Calculated properties

YNi12B6 in R-3m by PBE → volumetric mass density 7.40 g/cm³, decomposition energy ΔEd (compound minus competing phases) -27 meV per atom, cohesive energy (E_coh) 5.59 eV per atom, DOS at the Fermi level 0.50 per eV per atom
ThMoB4 in Cmmm by PBEsol → volumetric mass density 9.24 g/cm³, DOS at the Fermi level 0.47 per eV per atom [measured: density = 9.05 g/cm³ (X-ray density, X-ray diffraction)]
BiHg2BeF7 in P1 by r2SCAN → atomic volume 16 Å³/atom
OsCu2AlSi in I4mm by r2SCAN → calculated bandgap energy 0.0 eV
Tl2ThSn2Te5 in C2/m by r2SCAN+rVV10 → wavenumber of the lowest optical phonon at the Γ point 26 1/cm, highest phonon frequency 150 1/cm
Cs2Tl7I9 in Fmm2 by PBE → volumetric mass density 3.52 g/cm³, decomposition energy ΔEd (compound minus competing phases) 55 meV per atom, cohesive energy (E_coh) 2.34 eV per atom
Ag2CuAl in I-4m2 by LDA → ΔHf -0.1 eV per atom
KNbO2 in P63/mmc by HSE06 → calculated bandgap energy 1.8 eV
Ti5Tc2Zn in P4/mmm, wavelength: 633, thickness: 10 by r2SCAN, for the best-conducting or the mean polarisation → lowest plasmon energy for the electric field along the most conductive direction or averaged over directions 15.26 eV
B2 nitinol by r2SCAN → volumetric mass density 6.63 g/cm³, decomposition energy ΔEd (compound minus competing phases) 71 meV per atom, cohesive energy (E_coh) 5.00 eV per atom, DOS at the Fermi level 1.23 per eV per atom [measured: density = 6.5 g/cm³ (β)]
K2NaYF6 in P21/c by r2SCAN → atomic volume 16 Å³/atom
La3InB in Pm-3m by r2SCAN+rVV10 → volumetric mass density 5.98 g/cm³, decomposition energy ΔEd (compound minus competing phases) 215 meV per atom, cohesive energy (E_coh) 4.59 eV per atom, DOS at the Fermi level 1.03 per eV per atom